Simulation summary

r2SCAN+U predicts that triclinic MgNiP2O7 (P-1) (300 K) has a third-order force as a percentage of the second-order force for classical thermal displacements of 13, a percentage contribution of four-phonon processes to the scattering of heat-carrying phonons of 11 and a percentage of lattice thermal conductivity from wave-like tunnelling of 8.
r²SCAN predicts that rhombohedral Ba2CaC6O6N6 (R-3) (300 K) has a third-order force as a percentage of the second-order force for classical thermal displacements of 11, a percentage contribution of four-phonon processes to the scattering of heat-carrying phonons of 11 and a percentage of lattice thermal conductivity from wave-like tunnelling of 13.
r²SCAN gives CF-type monocalcium aluminate (600 K) a third-order force as a percentage of the second-order force for classical thermal displacements of 16, a percentage contribution of four-phonon processes to the scattering of heat-carrying phonons of 7 and a percentage of lattice thermal conductivity from wave-like tunnelling of 17.
r2SCAN+U gives rhombohedral CaMn2SnO6 (R3) (300 K) a third-order force as a percentage of the second-order force for classical thermal displacements of 15, a percentage contribution of four-phonon processes to the scattering of heat-carrying phonons of 5 and a percentage of lattice thermal conductivity from wave-like tunnelling of 4.
r2SCAN+U gives SrV3O7 (Pnma) (at 600 K) a third-order force as a percentage of the second-order force for classical thermal displacements of 23, a percentage contribution of four-phonon processes to the scattering of heat-carrying phonons of 19 and a percentage of lattice thermal conductivity from wave-like tunnelling of 30.
r²SCAN predicts that PbAlIO6 (P312) (at 300 K) has a third-order force as a percentage of the second-order force for classical thermal displacements of 12, a percentage contribution of four-phonon processes to the scattering of heat-carrying phonons of 11 and a percentage of lattice thermal conductivity from wave-like tunnelling of 3.
r²SCAN gives cubic dititanium carbide (300 K) a third-order force as a percentage of the second-order force for classical thermal displacements of 12, a percentage contribution of four-phonon processes to the scattering of heat-carrying phonons of 2 and a percentage of lattice thermal conductivity from wave-like tunnelling of 2.
r²SCAN gives InAl11O17 (P63/mmc) (at 600 K) a third-order force as a percentage of the second-order force for classical thermal displacements of 17, a percentage contribution of four-phonon processes to the scattering of heat-carrying phonons of 16 and a percentage of lattice thermal conductivity from wave-like tunnelling of 33.
r2SCAN+U predicts that Er2Mn2O7 (Fd-3m) (at 300 K) has a third-order force as a percentage of the second-order force for classical thermal displacements of 13, a percentage contribution of four-phonon processes to the scattering of heat-carrying phonons of 16 and a percentage of lattice thermal conductivity from wave-like tunnelling of 11.
r2SCAN+rVV10 predicts that tetragonal Cs2SeBr4Cl2 (I4/mmm) (300 K) has a third-order force as a percentage of the second-order force for classical thermal displacements of 22, a percentage contribution of four-phonon processes to the scattering of heat-carrying phonons of 21 and a percentage of lattice thermal conductivity from wave-like tunnelling of 14.
r²SCAN gives orthorhombic lithium orthoniobate (Pmn21) (300 K) a third-order force as a percentage of the second-order force for classical thermal displacements of 17, a percentage contribution of four-phonon processes to the scattering of heat-carrying phonons of 5 and a percentage of lattice thermal conductivity from wave-like tunnelling of 3.
r²SCAN gives SrCaAl4O8 (Imm2) (at 600 K) a third-order force as a percentage of the second-order force for classical thermal displacements of 21, a percentage contribution of four-phonon processes to the scattering of heat-carrying phonons of 22 and a percentage of lattice thermal conductivity from wave-like tunnelling of 36.
r²SCAN predicts that briartite (Cu2FeGeS4) (600 K) has a third-order force as a percentage of the second-order force for classical thermal displacements of 29, a percentage contribution of four-phonon processes to the scattering of heat-carrying phonons of 23 and a percentage of lattice thermal conductivity from wave-like tunnelling of 5.
r2SCAN+U gives α-cobalt sulfate (300 K) a third-order force as a percentage of the second-order force for classical thermal displacements of 13, a percentage contribution of four-phonon processes to the scattering of heat-carrying phonons of 10 and a percentage of lattice thermal conductivity from wave-like tunnelling of 4.
r2SCAN+U predicts that rhombohedral MgFe2PdO6 (R3) (600 K) has a third-order force as a percentage of the second-order force for classical thermal displacements of 21, a percentage contribution of four-phonon processes to the scattering of heat-carrying phonons of 7 and a percentage of lattice thermal conductivity from wave-like tunnelling of 8.
r²SCAN predicts that ε-Fe5Al8 (600 K) has a third-order force as a percentage of the second-order force for classical thermal displacements of 21, a percentage contribution of four-phonon processes to the scattering of heat-carrying phonons of 14 and a percentage of lattice thermal conductivity from wave-like tunnelling of 60.
r²SCAN predicts that CuSc5S8 (F-43m) (at 600 K) has a third-order force as a percentage of the second-order force for classical thermal displacements of 28, a percentage contribution of four-phonon processes to the scattering of heat-carrying phonons of 14 and a percentage of lattice thermal conductivity from wave-like tunnelling of 17.
r²SCAN predicts that monoclinic AuCrSe4 (P2/m) (600 K) has a third-order force as a percentage of the second-order force for classical thermal displacements of 25, a percentage contribution of four-phonon processes to the scattering of heat-carrying phonons of 10 and a percentage of lattice thermal conductivity from wave-like tunnelling of 1.
r2SCAN+U gives ZnNiAl4O8 (R3m) (at 600 K) a third-order force as a percentage of the second-order force for classical thermal displacements of 20, a percentage contribution of four-phonon processes to the scattering of heat-carrying phonons of 7 and a percentage of lattice thermal conductivity from wave-like tunnelling of 34.
r²SCAN predicts that La6MnSn2S14 (P3) (at 300 K) has a third-order force as a percentage of the second-order force for classical thermal displacements of 18, a percentage contribution of four-phonon processes to the scattering of heat-carrying phonons of 6 and a percentage of lattice thermal conductivity from wave-like tunnelling of 16.
r2SCAN+U+rVV10 predicts that monoclinic cobalt dioxide (C2/m) (300 K) has a third-order force as a percentage of the second-order force for classical thermal displacements of 12, a percentage contribution of four-phonon processes to the scattering of heat-carrying phonons of 5 and a percentage of lattice thermal conductivity from wave-like tunnelling of 0.00.
r²SCAN gives hexagonal Sr6GaN5 (P63/mcm) (300 K) a third-order force as a percentage of the second-order force for classical thermal displacements of 18, a percentage contribution of four-phonon processes to the scattering of heat-carrying phonons of 9 and a percentage of lattice thermal conductivity from wave-like tunnelling of 10.
r²SCAN predicts that orthorhombic Cs4Mg3H10 (Cmce) (300 K) has a third-order force as a percentage of the second-order force for classical thermal displacements of 22, a percentage contribution of four-phonon processes to the scattering of heat-carrying phonons of 15 and a percentage of lattice thermal conductivity from wave-like tunnelling of 10.
r²SCAN predicts that ceria (CeO2) (Fm-3m) (300 K) has a third-order force as a percentage of the second-order force for classical thermal displacements of 12, a percentage contribution of four-phonon processes to the scattering of heat-carrying phonons of 5 and a percentage of lattice thermal conductivity from wave-like tunnelling of 4.